Computed values

HSE predicts that a Ce dopant on a Zr site (Ce_Zr) in Zr₂Al₂O₇ glass (average over sites) (remark: this method missed its lab check; a learned potential made the glass) has a vertical (Franck–Condon) 0 → -1 transition level above the VBM of 4.25 eV, a vertical transition level (0 → -1), depth below the conduction band minimum of 1.03 eV, a vertical (Franck–Condon) -1 → 0 transition level above the VBM of 1.69 eV and a vertical transition level (-1 → 0), depth below the conduction band minimum of 3.58 eV.
r2SCAN+rVV10 with HSE06 band edges predicts that a R-3m Ba₂PCl (0001)/Fm-3m HfO₂ (111) stack has a valence band lineup (Ba₂PCl measured from HfO₂) of 3.41 eV and a conduction band lineup (Ba₂PCl measured from HfO₂) of -0.207 eV.
r2SCAN with HSE06's shift predicts that silicon yttrium oxide glass (Y/(Si+Y) = 0.33) (remark: a learned potential made the glass) has a computed Tauc gap energy E_T of 6.475 eV and a refractive index (633 nm) of 1.663.
EAM (force field) gives CuNiCo₅ [I4mm] (remark: without LO-TO splitting) a maximum zone-center phonon frequency (no LO-TO splitting) of 308 cm-1.
PET-OMAD-S (machine-learned potential) predicts that Ge₃SnS₃Se [R3m] has a K_0 of 45 GPa.
r2SCAN+U predicts that NiCu₂O₄(0 2 1) [C2/c] (terminated by half a plane of O, with half a plane of Cu, half a plane of O and O beneath) has a sphere-integrated magnetic moment of the topmost nickel atoms of 1.59 μB.
Boltzmann equation in r2SCAN, with Se's mass set to 32.1 predicts that La4O4Se2S [Amm2] (temperature: 300, mass of: Se, mass: 32.1) has an average lattice thermal conductivity at 300 K (BTE, r2SCAN) with the atomic mass of one element changed of 4.63 W/(m K), a largest eigenvalue of κ_lat (r2SCAN, phonon BTE, T = 300 K, one element's mass altered) of 6.40 W/(m K), a r2SCAN BTE phonon thermal conductivity κ_ph in the direction of poorest heat conduction at 300 K, with one element assigned a different mass of 2.69 W/(m K), a lattice thermal conductivity anisotropy κ_max/κ_min at 300 K with one element's mass changed (BTE, r2SCAN) of 2.38, an isotopically pure average lattice thermal conductivity at 300 K (r2SCAN, BTE, one element's mass changed) of 4.65 W/(m K) and a mean relative phonon linewidth at 300 K (BTE, r2SCAN, one element's mass changed) of 2.01 %.
GGA-PBEsol gives Fe7Ga [I4/mmm] an atomic volume of 11.2 Å³ per atom.
r²SCAN gives orthorhombic TaLaO₄ a shear elastic modulus of 71.7 GPa, a tensile modulus of 184 GPa, a Poisson's coefficient ν of 0.28, a ρ of 7.76 g/cm³, a bulk modulus (K) of 127 GPa and a universal anisotropy index A^U of 1.0.
r²SCAN gives Bi₃CuZr₅ [P6₃/mcm] a computed band gap E_g of 0.00 eV.
r²SCAN gives Cu₂Ge₂AsP₃ [C2] a Fermi-level density of states of 0.50 per eV per atom.
r²SCAN gives Hf₃VS₄Te₄ [P3m1] a computed band gap E_g of 0.00 eV.
r²SCAN gives PtNi₆Co₂ [C2/m] a modulus of the Co atomic spin moment with SO coupling of 2.00 μB, a modulus of the Ni atomic spin moment with SO coupling of 0.81 μB, a modulus of the Pt atomic spin moment with SO coupling of 0.36 μB and a total spin moment (SOC included) of 8.54 μB per formula unit.
HSE predicts that GaKSe₂(0 0 1) [C2/c] (16.1-Å-thick slab) has a conduction band minimum below the vacuum level of 2.49 eV.
r2SCAN with HSE06 band edges gives a Fe dopant on a La site (Fe_La) in hexagonal La₂O₃ [P-3m1] (remark: further charges may be stable) a (3+/2+) charge transition level above the VBM of 0.69 eV, a (3+/2+) charge transition level below the CBM of 4.60 eV, a (2+/+) charge transition level above the VBM of 0.97 eV, a (2+/+) charge transition level below the CBM of 4.31 eV, a (+/0) charge transition level above the VBM of 0.98 eV and a (+/0) charge transition level below the CBM of 4.31 eV.
r²SCAN predicts that BaSiP₂O₈ [C2/m] (-3% uniaxial strain parallel to [010]) has a lattice parameter a of 8.038 Å, a unit cell dimension b of 4.825 Å, a cell length c of 7.713 Å, a ρ of 3.957 g/cm³, an average nearest-neighbour interatomic distance of 1.648 Å and a shortest Ba–X distance (X in the first shell) of 2.789 Å.